{"compound": "betaII-Li₃O₄V", "method": "DFT (r2SCAN)", "depth of the self-trapped electron's level [eV]": 1.97, "electron self-trapping energy [eV]": 0.93}
{"compound": "AsCl₅Fr₂", "space_group": "#107", "method": "r2SCAN with spin–orbit coupling", "valence spin splitting [meV]": 0.00, "conduction spin splitting [meV]": 1}
{"compound": "Ir₂MgRh₃", "space_group": "#12", "method": "DFT (r2SCAN)", "energy of formation [eV per atom]": -0.15}
{"compound": "GeO₄Po", "space_group": "#141", "method": "DFT (r2SCAN)", "energy above hull [meV/atom]": 36, "cohesive energy [eV/atom]": 4.32, "density [g/cm³]": 7.19, "formation energy with spin-orbit coupling [eV/atom]": -1.293}
{"compound": "ThCr2Si2-type Ir₂LaSi₂", "method": "DFT (r2SCAN)", "mean energy of a set of vacancies [eV]": 1.95}
{"compound": "Ba2Mg4Sn3Ge", "space_group": "P-4m2", "method": "DFT (r2SCAN)", "states at the Fermi level per eV per atom of its element (Ba 5d)": 0.18, "states at the Fermi level per eV per atom of its element (Sn 5s)": 0.023, "states at the Fermi level per eV per atom of its element (Sn 5p)": 0.50, "states at the Fermi level per eV per atom of its element (Ge 4s)": 0.063, "states at the Fermi level per eV per atom of its element (Ge 4p)": 0.50}
{"compound": "CaCuS₃Sc", "space_group": "#62", "method": "DFT (r2SCAN)", "electrons per atom (filled shells, Cu 3d)": 9.7, "band centre from the valence band top (filled shells, Cu 3d) [eV]": -2.30, "electrons per atom (filled shells, Sc 3d)": 1.7, "electrons per atom (filled shells, S 3p)": 5.0, "band centre from the valence band top (filled shells, S 3p) [eV]": -3.30}
{"compound": "HgPbSe₂", "space_group": "#115", "method": "N12-SX", "volume [Å³ per atom]": 34.6}
{"compound": "SrSnSb", "space_group": "P4/nmm", "method": "r2SCAN+rVV10", "band centre from the Fermi level (filled shells, Sb 5p) [eV]": -1.75}
{"compound": "As2SeS2", "space_group": "R-3m", "method": "r2SCAN+rVV10", "bulk modulus [GPa]": 41}
{"compound": "LuTe₃Y", "space_group": "#5", "method": "r2SCAN+rVV10", "energy above hull [meV/atom]": 0.0, "cohesive energy [eV/atom]": 4.91, "density [g/cm³]": 6.39, "formation energy with spin-orbit coupling [eV/atom]": -1.608}
{"compound": "KAcSeTe", "space_group": "R3m", "method": "hybrid DFT (HSE06)", "computed smallest direct gap [eV]": 3.163}
{"compound": "CaZrO₃(010) (Pnma)/Si(110) (Fd-3m) stack", "method": "r2SCAN+rVV10", "work of separation [J/m²]": 1.62, "shortest distance across [Å]": 1.73, "interface dipole [eV]": -2.13}
{"compound": "K3PoF", "space_group": "Pm-3m", "method": "hybrid DFT (HSE06)", "computed least direct gap [eV]": 2.74, "computed band gap with spin-orbit coupling [eV]": 2.07, "computed least direct gap with spin-orbit coupling [eV]": 2.07}
{"compound": "Ag₂O₆SnTe", "space_group": "#12", "method": "DFT (r2SCAN)", "electrons per atom (filled shells, Ag 4d)": 9.9, "band centre from the valence band top (filled shells, Ag 4d) [eV]": -1.25, "electrons per atom (filled shells, Sn 5s)": 0.6, "band centre from the valence band top (filled shells, Sn 5s) [eV]": -7.95, "electrons per atom (filled shells, Sn 5p)": 0.9, "band centre from the valence band top (filled shells, Sn 5p) [eV]": -5.68}
{"compound": "BaYCo2O5", "space_group": "P1", "method": "r2SCAN+U", "rms displacement along one axis at 298 K (Ba) [Å]": 0.088, "rms displacement along one axis at 298 K (Y) [Å]": 0.072, "rms displacement along one axis at 298 K (Co) [Å]": 0.070, "rms displacement along one axis at 298 K (O) [Å]": 0.088}
{"compound": "NaNiO₄Pd", "space_group": "#74", "method": "r2SCAN+U", "effective density of valence states at 300 K [per cm³]": 1.7e+20, "distance to the next valence band of its spin [eV]": 0.00, "distance to the valence top of the other spin [eV]": 0.52}
{"compound": "LaSn2BiO6", "space_group": "R-3", "system": "+1.5% uniaxial strain along [11-20], other dimensions held", "method": "PET-OMAD-S (machine-learned potential)", "energy relative to the unstrained cell [meV/atom]": 0.934, "uniaxial stress, positive in tension [GPa]": 1.312}
{"compound": "Pb2US4", "space_group": "Pbam", "method": "r2SCAN+rVV10", "net moment [μB per atom]": 0.29}
{"compound": "O₁₂Tm₅V₂", "space_group": "#12", "method": "r2SCAN+U", "electron density of states mass [m_e]": 22, "effective density of conduction states at 300 K [per cm³]": 2.7e+21, "distance to the next conduction band of its spin [eV]": 0.30, "hole mass [m_e]": 9.8, "hole density of states mass [m_e]": 13, "effective density of valence states at 300 K [per cm³]": 1.1e+21}
{"compound": "InGa3N4", "space_group": "P3m1", "system": "N vacancy, site 1b at 1/3 2/3 0.92", "method": "hybrid DFT (HSE06)", "remark": "further charges may be stable", "transition level above valence band (+1/0) [eV]": 1.84, "transition level below conduction band (+1/0) [eV]": 0.02}
{"compound": "AsLiMgPt", "space_group": "#216", "system": "constrained to the LiMgPtSb lattice", "method": "DFT (r2SCAN)", "lowest optical phonon at the zone centre (negative if imaginary) [cm⁻¹]": -76.80}
{"compound": "HfZr3O8", "space_group": "I-42m", "system": "(112) surface, ending in 2 O over 2 O and HfZr3", "method": "DFT (r2SCAN)", "mean surface energy [J/m²]": 1.29, "filled surface states above valence top [eV]": 0.50, "mean tensile surface stress averaged over directions [N/m]": 4.9}
{"compound": "half-Heusler NiSbSc", "system": "tin substituting for antimony", "method": "r2SCAN with HSE06 band edges", "remark": "Its formation energy is below zero at every Fermi level, so either the crystal takes up this defect in bulk, or a competing phase that would limit it isn't listed", "transition level above valence band (0/-1) [eV]": 0.02, "transition level below conduction band (0/-1) [eV]": 0.37}
{"compound": "(10-4)-oriented BiCa₂F surface", "space_group": "#14", "method": "DFT (r2SCAN)", "surface energy [J/m²]": 0.47}
{"compound": "(001)-oriented Sc₂Se₂Te surface", "space_group": "#71", "system": "terminated by half a layer of Te over Sc, from the bulk band edges", "method": "hybrid DFT (HSE06)", "surface ionization energy [eV]": 6.31}
{"compound": "Hf₄N₄Ta", "space_group": "#87", "method": "DFT (r2SCAN)", "density [g/cm³]": 14.04, "energy above competing phases [meV/atom]": 74, "cohesive energy [eV/atom]": 7.47, "states at Fermi level [per eV per atom]": 0.27}
{"compound": "AgRhZn₆", "space_group": "#25", "method": "DFT (r2SCAN)", "electrons per atom (filled shells, Rh 4d)": 8.9, "band centre from the Fermi level (filled shells, Rh 4d) [eV]": -2.42, "electrons per atom (filled shells, Ag 4d)": 9.8, "band centre from the Fermi level (filled shells, Ag 4d) [eV]": -5.75, "electrons per atom (filled shells, Zn 3d)": 10, "band centre from the Fermi level (filled shells, Zn 3d) [eV]": -7.76}
{"compound": "CaCl₆Ir", "space_group": "#12", "method": "r2SCAN+rVV10", "volume [Å³ per atom]": 28.1}
{"compound": "Cd₆S₃SeTe₂", "space_group": "#5", "method": "hybrid DFT (HSE06)", "lowest optical phonon at the zone centre (negative if imaginary) [cm⁻¹]": 39.79}
{"compound": "Co₃IrNi₂", "space_group": "#38", "method": "DFT (r2SCAN)", "longitudinal speed of sound in a polycrystal [km/s]": 5.646, "transverse speed of sound in a polycrystal [km/s]": 2.958, "elastic Debye temperature [K]": 437.6}
{"compound": "Fe2(O2)F5", "space_group": "Imma", "method": "r2SCAN+U", "effective density of valence states at 300 K [per cm³]": 2.2e+20, "distance to the next valence band of its spin [eV]": 0.00, "distance to the valence top of the other spin [eV]": 1.11}